Calculated properties

SrZnIn3 [Cmcm] by DFT-r2SCAN → abs(CQ) for Zn 7.45 MHz, highest Zn NQR frequency 2.23 MHz
Pd6Pt2Ge [#2] by DFT-r2SCAN → volume 14.9 Å³/atom
PbPdP2O7 [#62] by r²SCAN shifted to the HSE06 gap → calculated E_onset − Eg 1.48 eV, E_onset (direct absorption, α = 10/μm) 5.16 eV, optical absorption coefficient for vertical transitions at a wavelength of 589 nm 0.00 per μm, theoretical maximum power conversion efficiency of a 0.5 μm thick solar cell from direct absorption 1.7 %
HfSeH2 [#160], -1.5% (0001) biaxial strain by vdW-DF3-opt1 → volume 11.5 Å³/atom